Calculated properties

Q: What does DFT-r2SCAN give for the lutetium ruthenium boride LuRuB4 in Pbam, no. 55?
A: The calculated band gap is 0.00 eV.

Task: estimate the DFT-r2SCAN result for the V-Cr compound V4Cr3 in R-3m, no. 166.
Answer: lightness in the CIE L*a*b* color space 81, colour parameter a* 0.00, CIELAB b* 2 and chroma in the CIE L*a*b* colour space 2

Task: estimate the r²SCAN+rVV10 with HSE06 band edges result for the point defect Fe_Ga in Ag2Ga2Te3Se in C2, no. 5 (at the allowed chemical potentials that minimize its formation energy).
Answer: formation energy with the Fermi level at midgap 0.34 eV

Q: What does DFT-r2SCAN give for LaRuBN in P4/nmm, no. 129?
A: The interband imaginary permittivity ε″ at 0.5 eV is 35, the interband imaginary permittivity ε″ at 0.75 eV is 29, the interband imaginary permittivity ε″ at 1 eV is 19, the interband imaginary permittivity ε″ at 1.25 eV is 12, the interband imaginary permittivity ε″ at 1.5 eV is 11 and the interband imaginary permittivity ε″ at 2 eV is 12.

Task: estimate the DFT-HSE06 result for the Sn_Si–As_Si complex in Si.
Answer: binding energy (isolated defects minus complex) for EF at the VBM 0.14 eV, binding energy (isolated defects minus complex) for EF at midgap 0.14 eV, binding energy (isolated defects minus complex) for EF at the CBM 0.14 eV and binding energy (isolated defects minus complex) for neutral defects 0.14 eV

Task: estimate the r²SCAN+U result for the barium copper oxide BaCuO2 in P3121, no. 152.
Answer: magnitude of the Cu quadrupole coupling constant 63.5 MHz, position of the highest-frequency peak in the copper NQR spectrum 33.2 MHz, EFG tensor eigenvalue Vzz for O 7.35 ×10²¹ V/m², electric field gradient asymmetry η at the oxygen nucleus 0.63, magnitude of the O quadrupole coupling constant 4.55 MHz and position of the highest-frequency peak in the oxygen NQR spectrum 1.28 MHz

Task: estimate the DFT-HSE06 result for the strontium zirconium titanium nitride Sr2ZrTiN4 in P4mm, no. 99 (in the unit cell of Ba2ZrTiN4).
Answer: calculated band gap 2.07 eV

Q: What does r²SCAN+rVV10 give for the thallium yttrium neptunium chloride Tl2YNpCl8 in P2/m, no. 10?
A: The hole effective mass at 8° from the normal to the bc plane is 21 m0.

Q: What does MACE-MPA-0 (machine-learned potential) give for Ga2AlNAs2 in Cm, no. 8?
A: The Hill-averaged shear modulus GH is 32.19 GPa, the Young's modulus (Voigt–Reuss–Hill average) is 83.31 GPa, the VRH Poisson's ratio is 0.294, the longitudinal wave velocity of the polycrystalline aggregate is 4.780 km/s, the transverse acoustic velocity vT in polycrystalline form is 2.581 km/s and the Debye characteristic temperature from elastic data is 321.9 K.

Q: What does optPBE-vdW give for MnAl2 in P4/mmm (on the lattice of MnGa2)?
A: The longitudinal wave velocity of the polycrystalline aggregate is 7.133 km/s, the transverse acoustic velocity vT in polycrystalline form is 4.345 km/s and the Debye characteristic temperature from elastic data is 564.5 K.

Task: estimate the DFT-r2SCAN result for KPO3NH3 in P21/c.
Answer: distance to the convex hull 0.0 meV atom⁻¹, atomisation energy per atom 4.27 eV per atom and density ρ 2.08 g/cc

Task: estimate the r²SCAN+rVV10 result for AgBIF4 in C2/m.
Answer: magnetic moment per atom 0.00 μ_B/atom